r2SCAN+rVV10 gives a film of V<sub>2</sub>C(110) [Pbcn] on InGaP<sub>2</sub>(100) [P-4m2] [zincblende (110)] (remark: this method failed a lab check: work of separation) a work per unit area to separate the interface into two free surfaces of 4.02 J/m^2. r2SCAN+rVV10 gives Fm-3m Pd(111) on Fm-3m CoSi2(111) a work per unit area to separate the interface into two free surfaces of 4.18 J/m^2, a shortest nearest-neighbour distance across the interface of 2.23 Å and a work function difference (Pd minus CoSi<sub>2</sub>) of 0.105 eV. r2SCAN+rVV10 predicts that a film of NbN(10-10) [P-6m2] on CaCN<sub>2</sub>(01-12) [R-3m] (remark: this method failed a lab check: work of separation) has a work per unit area to separate the interface into two free surfaces of 0.75 J/m^2. r2SCAN+rVV10 predicts that Pt(001) on TiO2-ended SrTiO3(001) (cubic perovskite structure) (remark: this method failed a lab check: a work of adhesion's change between two substrates) has a reversible work per unit area to separate the interface into two free surfaces of 1.53 J/m^2, an interfacial work of adhesion (bounded above by 2γ of the metal) of 1.53 J/m^2 and a contact angle (CA) of 113 deg. r2SCAN+rVV10 predicts that P4/mbm YB4(001) on Pm-3n Mo3Ge(100) has a work per unit area to separate the interface into two free surfaces of 4.57 J/m^2, a shortest nearest-neighbour distance across the interface of 2.27 Å and a work function difference (YB<sub>4</sub> minus Mo<sub>3</sub>Ge) of 0.581 eV. r2SCAN+rVV10 predicts that AgIO<sub>3</sub> (2L) has an energy per unit area required to separate the layers of 0.708 J/m^2, a shear stiffness of 45.8 GPa/nm and an interlayer gap measured between outermost atom centers of 2.49 Å. r2SCAN+rVV10 predicts that I4/mmm TiAl3(101) on Cmmm BiTi8O7(010) has a work per unit area to separate the interface into two free surfaces of 1.98 J/m^2, a shortest nearest-neighbour distance across the interface of 2.64 Å and a work function difference (TiAl<sub>3</sub> minus BiTi<sub>8</sub>O<sub>7</sub>) of 1.34 eV. r2SCAN+rVV10 predicts that a film of ZrAl<sub>3</sub>(001) [I4/mmm] on CaF<sub>2</sub>(111) [Fm-3m] (remark: this method failed a lab check: work of separation) has a work per unit area to separate the interface into two free surfaces of 0.49 J/m^2. r2SCAN+rVV10 gives the Cu(111)–HfO<sub>2</sub>(210) (polar orthorhombic hafnia structure) interface (remark: this method failed a lab check: a work of adhesion's change between two substrates) a reversible work per unit area to separate the interface into two free surfaces of 1.12 J/m^2, an interfacial work of adhesion (bounded above by 2γ of the metal) of 1.12 J/m^2 and a contact angle (CA) of 113 deg. r2SCAN+rVV10 predicts that the Sn(100)–B<sub>2</sub>O<sub>3</sub>(01−11) (trigonal boria structure) interface (remark: this method failed a lab check: a work of adhesion's change between two substrates) has a reversible work per unit area to separate the interface into two free surfaces of 0.22 J/m^2, an interfacial work of adhesion (bounded above by 2γ of the metal) of 0.22 J/m^2 and a contact angle (CA) of 129 deg. r2SCAN+rVV10 gives C2221 Y3TaO7(110) on R-3m GeSb2Te4(0001) a work per unit area to separate the interface into two free surfaces of 0.39 J/m^2, a shortest nearest-neighbour distance across the interface of 2.80 Å and an interface dipole (ID) of 0.23 eV. r2SCAN+rVV10 gives a film of TmN(100) [Fm-3m] on RuGe(100) [P2<sub>1</sub>3] a work per unit area to separate the interface into two free surfaces of 2.37 J/m^2, a shortest nearest-neighbour distance across the interface of 2.11 Å and an interface dipole (ID) of -1.45 eV.